Formula; Space group; Case; Theory; Remark; Result
BaPt2SnSb; P2_1/m, No. 11; -; r2SCAN; -; "width of hyperbolic range 0.00 eV; mean interband ε2 from 800 to 2500 nm 26"
Ca2CuCoN2; Pmmm, No. 47; -; r2SCAN; -; "electron density of states mass 1.0 m_e; effective density of conduction states at 300 K 2.6e+19 per cm³; distance to the next conduction band of its spin 0.01 eV; hole mass 1.6 m_e; hole density of states mass 4.0 m_e; effective density of valence states at 300 K 2e+20 per cm³"
KLa2GdO4I2; P4/mmm, No. 123; -; r2SCAN+rVV10; -; energy of formation -3.1 eV per atom
Ti5PtZn2; I4/mmm, No. 139; -; r2SCAN; -; energy of formation -0.4 eV per atom
Y4Pt3Sn; Pmm2, No. 25; -; r2SCAN; -; "interband ε2 (3 eV) 11; interband ε2 (5 eV) 8.0"
Pr2O2Te (praseodymium oxytelluride); I4/mmm, No. 139; N dopant on a Te site, under the most favorable growth conditions for the defect; r2SCAN with HSE06 band edges; -; "formation energy with Fermi level at valence band top (charge 0) 2.60 eV; formation energy with Fermi level at valence band top (charge -1) 4.58 eV"
Yb2CuGe4O12; P-1, No. 2; T/K = 300; r2SCAN; -; "frequency below which heat is carried in 100 nm grains (50%) 65 cm-1; frequency below which heat is carried in 100 nm grains (90%) 236 cm-1"
Sr2LaAg6(10-10) slab; P6/mmm, No. 191; film thickness 7.1 Å; HISS; doubtful; density of states within about 0.2 eV of the Fermi level 0.478 states/eV per atom
Mg3Ga2Se6; R3, No. 146; -; r2SCAN+rVV10; -; "energy above hull 55 meV/atom; cohesive energy 3.59 eV/atom; density 3.98 g/cm³"
NaMg2AlS4(1 0 0) slab; I-42m, No. 121; film thickness 6.0 Å; r2SCAN; -; calculated smallest direct gap 2.548 eV
ScPS4 (scandium thiophosphate); P-1, No. 2; hole transport; r2SCAN + SOC; -; "highest power factor over relaxation time (300 K) 9.1 ×10¹⁰ W/(m K² s); highest power factor over relaxation time (600 K) 19 ×10¹⁰ W/(m K² s); highest power factor over relaxation time (900 K) 25 ×10¹⁰ W/(m K² s)"
Co4GeAs3; Pm, No. 6; -; r2SCAN; -; "mean Bader basin volume (Co) 10.8 Å³; mean Bader basin volume (Ge) 14.2 Å³; mean Bader basin volume (As) 15.6 Å³"
CoPt5; Cmmm, No. 65; -; r2SCAN; -; net moment 0.6 μB per atom
CuAm2(SO4)2(TeO3)2; P-1, No. 2; -; r2SCAN+U; -; calculated band gap 0.7 eV
a-Si0.6Al0.4O1.1N0.47/4H-SiC interface; -; -; r2SCAN with hybrid band edges; a learned potential made the glass; hole barrier 1.427 eV
C7H9CoNO7; P-1, No. 2; -; r2SCAN+U+rVV10; -; "field gradient Vzz (N) -7.00 ×10²¹ V/m²; field gradient's asymmetry (N) 0.16; quadrupole coupling size (N) 3.46 MHz; highest NQR line (N) 2.73 MHz; field gradient Vzz (Co) -10.3 ×10²¹ V/m²; field gradient's asymmetry (Co) 0.97"